We ran the study of a defect (r2SCAN, along one configuration coordinate) on lithium at the zinc position in triclinic V8Al9Zn14CuN32 (P1) and found that its RT width of the acceptor PL band is 0.36 eV and its Huang-Rhys factor of the defect is 3.2.